1. amorphous La2O3-doped HfO2 (4.7 mol% La2O3): r²SCAN+rVV10 (remark: a learned potential made the glass) material density 9.169 g/cc, Young's modulus (Y) 145.544 GPa, ⟨CN_cation⟩ 6.535, mean nearest-neighbour bond distance 2.150 Å, formation energy relative to the pure elements -3.750 eV per atom
2. intermetallic Sr2PtZn4Ga3 in P-4m2: r²SCAN D_calc 7.00 g/cc
3. a-Ge39Sb31Te30: r²SCAN+rVV10 (remark: a learned potential made the glass) material density 5.704 g/cc, Young's modulus (Y) 35.038 GPa, average coordination number 3.170, mean nearest-neighbour bond distance 2.708 Å, formation energy relative to the pure elements 0.103 eV per atom
4. K3SbN3O9F3 in Cmc21: r²SCAN D_calc 2.81 g/cc
5. NaMn2FeO6 in C2/m: r²SCAN+U D_calc 3.85 g/cc, energy above the convex hull of competing phases 17 meV/atom
6. Cu3Gd11CeSrO24 in P1: HSE06 D_calc 7.57 g/cc, energy above the convex hull of competing phases 69 meV/atom
7. Sc2SeS2 in Immm: r²SCAN+rVV10 D_calc 3.43 g/cc, energy above the convex hull of competing phases 16 meV/atom, E_coh 5.56 eV per atom
8. PbZnO2 in Pbca: r²SCAN D_calc 8.29 g/cc, energy above the convex hull of competing phases 103 meV/atom, E_coh 3.83 eV per atom
9. Pb2Pd2SeS in Pc, 2/2 superlattice: r²SCAN D_calc 9.444 g/cc, mean NN distance 2.576 Å, lattice parameter along the a axis 6.269 Å, lattice constant b 6.420 Å, c-axis length 6.452 Å, conventional-cell β 90.98 °
10. indium aluminum oxide In2AlO4 in C2/m: r²SCAN D_calc 4.89 g/cc, energy above the convex hull of competing phases 91 meV/atom, E_coh 5.02 eV per atom
11. delta-Ni2Al3 in P-3m1: r²SCAN D_calc 4.87 g/cc, energy above the convex hull of competing phases -25 meV/atom, E_coh 4.66 eV per atom, total density of states (TDOS) at EF 0.23 per eV per atom; vs measured: density = 4.76 g/cm³ (hexagonal)
12. fergusonite NbLuO4: r²SCAN D_calc 7.75 g/cc, energy above the convex hull of competing phases -105 meV/atom, E_coh 7.11 eV per atom